Calculated properties

According to r2SCAN+rVV10 with HSE06 band edges, Sr3BiN(110) covered by La2Zr2O7(110) has a valence band offset Ev(La2Zr2O7) − Ev(Sr3BiN) of -4.11 eV and a conduction band offset Ec(La2Zr2O7) − Ec(Sr3BiN) of 0.71 eV.
At the r2SCAN+rVV10 with HSE06 band edges level, Cm AlGa3N4(010) [wurtzite (11-20)] on Pbcn MgNb2O6(100) shows a valence band offset Ev(AlGa3N4) − Ev(MgNb2O6) of 1.84 eV and a conduction band offset Ec(AlGa3N4) − Ec(MgNb2O6) of 0.39 eV.
According to r2SCAN+rVV10 with HSE06 band edges, WSe2(0001) covered by Mg3Sb2(0001) has a valence band offset Ev(Mg3Sb2) − Ev(WSe2) of 1.35 eV and a conduction band offset Ec(Mg3Sb2) − Ec(WSe2) of 0.453 eV.
At the r2SCAN+rVV10 with HSE06 band edges level, InSb(100) covered by ZnSnSb2(100), lattice match 2 (remark: not checked against measurements) shows a valence band offset Ev(ZnSnSb2) − Ev(InSb) of 0.09 eV and a conduction band offset Ec(ZnSnSb2) − Ec(InSb) of 0.37 eV.
According to r2SCAN+rVV10 with HSE06 band edges, Si(100) covered by ZnAl2Se4(100) has a valence band offset Ev(ZnAl2Se4) − Ev(Si) of -0.961 eV and a conduction band offset Ec(ZnAl2Se4) − Ec(Si) of 1.15 eV.
At the r2SCAN+rVV10 with HSE06 band edges level, Y2SiO5(11-1) covered by Na3Sb(10-10) shows a valence band offset Ev(Na3Sb) − Ev(Y2SiO5) of 4.10 eV and a conduction band offset Ec(Na3Sb) − Ec(Y2SiO5) of -1.57 eV.
According to r2SCAN+rVV10 with HSE06 band edges, P21/m HfSe3(001) on F-43m ZnSe(100) has a valence band offset Ev(HfSe3) − Ev(ZnSe) of -0.44 eV and a conduction band offset Ec(HfSe3) − Ec(ZnSe) of -1.95 eV.
At the r2SCAN+rVV10 with HSE06 band edges level, CuInS2(110) covered by La2Hf2O7(110) shows a valence band offset Ev(La2Hf2O7) − Ev(CuInS2) of -2.70 eV and a conduction band offset Ec(La2Hf2O7) − Ec(CuInS2) of 2.02 eV.
At the r2SCAN+rVV10 with HSE06 band edges level, Fm-3m K2SnCl6(110) on F-43m GaAs(110) shows a valence band offset Ev(K2SnCl6) − Ev(GaAs) of -3.09 eV and a conduction band offset Ec(K2SnCl6) − Ec(GaAs) of -0.699 eV.
According to r2SCAN+rVV10 with HSE06 band edges, Fm-3m LiCl(100) on Fd-3m Si(100) has a valence band offset Ev(LiCl) − Ev(Si) of -3.64 eV and a conduction band offset Ec(LiCl) − Ec(Si) of 3.14 eV.
According to r2SCAN+rVV10 with HSE06 band edges, P42/mnm MgF2(100) on Pnma GeSe(100) has a valence band offset Ev(MgF2) − Ev(GeSe) of -6.60 eV and a conduction band offset Ec(MgF2) − Ec(GeSe) of 1.70 eV.
According to r2SCAN+rVV10 with HSE06 band edges, NaLuS2(10-14) covered by ScVO4(101) has a valence band offset Ev(ScVO4) − Ev(NaLuS2) of -2.44 eV and a conduction band offset Ec(ScVO4) − Ec(NaLuS2) of -1.54 eV.
According to r2SCAN+rVV10 with HSE06 band edges, ZnSe(110) covered by AgAlTe2(101) has a valence band offset Ev(AgAlTe2) − Ev(ZnSe) of 0.624 eV and a conduction band offset Ec(AgAlTe2) − Ec(ZnSe) of 0.245 eV.
At the r2SCAN+rVV10 with HSE06 band edges level, La3TaO7(100) covered by SmSF(001) (remark: 4f levels left out) shows a valence band offset Ev(SmSF) − Ev(La3TaO7) of -1.40 eV and a conduction band offset Ec(SmSF) − Ec(La3TaO7) of -4.29 eV.
At the r2SCAN+rVV10 with HSE06 band edges level, IrF3(11-20) covered by MgF2(101) shows a valence band offset Ev(MgF2) − Ev(IrF3) of -4.00 eV and a conduction band offset Ec(MgF2) − Ec(IrF3) of 2.41 eV.
According to r2SCAN+rVV10 with HSE06 band edges, hexagonal CuI(11-20) covered by CaF2(111) has a valence band offset Ev(CaF2) − Ev(CuI) of -4.85 eV and a conduction band offset Ec(CaF2) − Ec(CuI) of 2.05 eV.
At the r2SCAN+rVV10 with HSE06 band edges level, SiSe2(010) covered by CaSe(100) shows a valence band offset Ev(CaSe) − Ev(SiSe2) of 1.50 eV and a conduction band offset Ec(CaSe) − Ec(SiSe2) of 1.69 eV.
At the r2SCAN+rVV10 with HSE06 band edges level, KNdS2(10-14) covered by InGaP2(100) [zincblende (110)] (remark: 4f levels left out) shows a valence band offset Ev(InGaP2) − Ev(KNdS2) of 1.40 eV and a conduction band offset Ec(InGaP2) − Ec(KNdS2) of 0.110 eV.
According to r2SCAN+rVV10 with HSE06 band edges, As2Se3(010) covered by Zn2SnO4(010) [spinel (110)] has a valence band offset Ev(Zn2SnO4) − Ev(As2Se3) of -1.62 eV and a conduction band offset Ec(Zn2SnO4) − Ec(As2Se3) of -0.77 eV.
According to r2SCAN+rVV10 with HSE06 band edges, cubic GaN(100) covered by tetragonal GeO2(100) has a valence band offset Ev(GeO2) − Ev(GaN) of -1.33 eV and a conduction band offset Ec(GeO2) − Ec(GaN) of -0.59 eV.
At the r2SCAN+rVV10 with HSE06 band edges level, BaAl2O4(10-10) covered by CaPdF6(01-12) shows a valence band offset Ev(CaPdF6) − Ev(BaAl2O4) of -1.48 eV and a conduction band offset Ec(CaPdF6) − Ec(BaAl2O4) of -2.68 eV.
At the r2SCAN+rVV10 with HSE06 band edges level, AgInTe2(001) covered by NaRhO2(10-14) shows a valence band offset Ev(NaRhO2) − Ev(AgInTe2) of -1.08 eV and a conduction band offset Ec(NaRhO2) − Ec(AgInTe2) of 1.37 eV.
At the r2SCAN+rVV10 with HSE06 band edges level, MoSe2(0001) covered by MgNb2O6(100) shows a valence band offset Ev(MgNb2O6) − Ev(MoSe2) of -0.938 eV and a conduction band offset Ec(MgNb2O6) − Ec(MoSe2) of 2.84 eV.
At the r2SCAN+rVV10 with HSE06 band edges level, SnO2(101) covered by BaWO4(101) shows a valence band offset Ev(BaWO4) − Ev(SnO2) of -0.33 eV and a conduction band offset Ec(BaWO4) − Ec(SnO2) of 3.03 eV.
At the r2SCAN+rVV10 with HSE06 band edges level, HfS3(001) covered by PbF2(111), lattice match 2 shows a valence band offset Ev(PbF2) − Ev(HfS3) of -0.784 eV and a conduction band offset Ec(PbF2) − Ec(HfS3) of 2.71 eV.
According to r2SCAN+rVV10 with HSE06 band edges, Sr3Sn2O7(100) covered by Pb2ZrTiO6(110) [perovskite (100)] has a valence band offset Ev(Pb2ZrTiO6) − Ev(Sr3Sn2O7) of 0.919 eV.
At the r2SCAN+rVV10 with HSE06 band edges level, monoclinic Ga2O3(100) covered by LiAlGe(110) shows a valence band offset Ev(LiAlGe) − Ev(Ga2O3) of 4.37 eV and a conduction band offset Ec(LiAlGe) − Ec(Ga2O3) of 0.523 eV.
At the r2SCAN+rVV10 with HSE06 band edges level, Ca3SnO(100) covered by AlF3(01-12), lattice match 2 shows a valence band offset Ev(AlF3) − Ev(Ca3SnO) of -9.44 eV and a conduction band offset Ec(AlF3) − Ec(Ca3SnO) of 1.07 eV.
At the r2SCAN+rVV10 with dielectric-dependent hybrid r2SCAN band edges level, ZnSnP2(100) covered by AlP(100), lattice match 3 (remark: not checked against measurements) shows a valence band offset Ev(AlP) − Ev(ZnSnP2) of -0.89 eV and a conduction band offset Ec(AlP) − Ec(ZnSnP2) of -0.12 eV.
At the r2SCAN+rVV10 with HSE06 band edges level, Ba2Bi2O5(100) covered by MgSe(100) shows a valence band offset Ev(MgSe) − Ev(Ba2Bi2O5) of 0.823 eV and a conduction band offset Ec(MgSe) − Ec(Ba2Bi2O5) of 0.632 eV.
At the r2SCAN+rVV10 with HSE06 band edges level, AlP(110) covered by CaTiO3(001) shows a valence band offset Ev(CaTiO3) − Ev(AlP) of -3.28 eV and a conduction band offset Ec(CaTiO3) − Ec(AlP) of -1.62 eV.
At the r2SCAN+rVV10 with HSE06 band edges level, monoclinic Ga2O3(100) covered by TiPtGe(100) shows a valence band offset Ev(TiPtGe) − Ev(Ga2O3) of 3.47 eV and a conduction band offset Ec(TiPtGe) − Ec(Ga2O3) of 0.80 eV.